Simulation summary

r2SCAN+U predicts that BaFeF4 (100) (Cmc21, No. 36) (top layer a half layer of BaFeF4, then BaFeF4) has an energy of occupied surface states above the valence band maximum of 0.13 eV, an energy of the lowest unoccupied surface state below the CBM of 0.33 eV and a mean tensile surface stress (τ_11 + τ_22)/2 of 0.5 N/m.
r2SCAN meta-GGA predicts that ReO3-type AlF3 (110) (top layer a half layer of F, then AlF) has an energy of occupied surface states above the valence band maximum of 2.08 eV and a mean tensile surface stress (τ_11 + τ_22)/2 of -1.1 N/m.
r2SCAN meta-GGA predicts that Nb15MoO40F (10-1) (C2, No. 5) (top layer O, then Nb (out of NbO), O, O (out of NbO), Nb (out of NbO), O, O (out of NbO), O, Nb (out of NbO), O, O (out of NbO), O and Nb) has an energy of occupied surface states above the valence band maximum of 0.78 eV and a mean tensile surface stress (τ_11 + τ_22)/2 of 2.1 N/m.
r2SCAN meta-GGA gives Y4Zr3O12 (031) (P-1, No. 2) (top layer ZrO2, then Y4ZrO8) an energy of occupied surface states above the valence band maximum of 0.78 eV, an energy of the lowest unoccupied surface state below the CBM of 0.35 eV and a mean tensile surface stress (τ_11 + τ_22)/2 of 1.1 N/m.